Simulation summary

Formula & Space group & System & Functional & Cubic anharmonic force as a percentage of the harmonic force at classical thermal displacements & 100 × τ_4ph⁻¹/τ_total⁻¹ for heat-carrying modes & Percentage of κ_lat carried by phonon coherences \\
\hline
Li5NBr2 & Immm & at 300 K & DFT-r2SCAN & 22 & 15 & 12 \\
M'-type YbTaO4 & - & at 300 K & DFT-r2SCAN & 14 & 5 & 5 \\